First-principles data

compound & space group & method & result \\
\hline
Ba2MgZnAs4 & I-4m2 & PET-MAD-S 1.6 (machine-learned potential) & unit cell volume 413.6 Å³; number of formula units Z 2 \\
NaBiS$_2$ & I4$_1$/amd & r2SCAN & volume of the unit cell 372.5 Å³; number of atoms in the cell 16 \\
Cu$_3$In$_2$Ag & Amm2 & vdW-DF-C09 & conventional cell volume 189.1 Å³; number of atoms in the cell 12; volume per atom 15.76 Å³ \\
Gd3Sn & Pm-3m & r2SCAN & unit cell volume 116.6 Å³; number of atoms in the cell 4 \\
Ag2ZnGeSe2Te2 & C2 & r2SCAN & unit cell volume (Z = 2) 440.8 Å³; volume per atom 27.55 Å³ \\
wurtzite CuI & P6$_3$mc & PBE+D3(BJ) & conventional cell volume 107.7 Å³; number of atoms in the cell 4 \\
InAlSb$_2$ & P$\bar{4}$m2 & mBEEF & volume of the conventional unit cell 128.2 Å³; number of formula units Z 1; volume per atom 32.05 Å³ \\
Si$_5$GeSb$_8$ & Pm & PBEsol & volume of the unit cell (14 atoms) 441.6 Å³ \\
Pb$_7$SSe$_4$Te$_2$ & R$\bar{3}$m & GFN1-xTB (tight binding) & cell volume (hexagonal axes, 42 atoms) 1118 Å³ \\
LaYCo4 & R3m & r2SCAN & volume of the conventional unit cell (hexagonal axes, Z = 3) 291.2 Å³ \\
KF & Fm$\bar{3}$m & MACE-MPA-0+D3(BJ) (machine-learned potential) & cell volume V (Z = 4) 153.2 Å³ \\
CsCdInP2 & C2/m & PET-MAD-S 1.6 (machine-learned potential) & conventional cell volume 615.6 Å³; number of formula units Z 4 \\